DFT results

[HISS+SOC] Sr₂YO₃ in P-3m1, P3m1-type order, 17% pairs of dissimilar atoms (remark: doubtful: it includes the strain energy of another functional's geometry): energy relative to the P-3m1 order with 33% unlike pairs = 4.057 meV/atom
[WC] BaSn₂Te₃ in P-3m1, P3m1-type order, 33% pairs of dissimilar atoms (remark: doubtful: it includes the strain energy of another functional's geometry): energy relative to the P-3m1 order with 33% unlike pairs = -1.934 meV/atom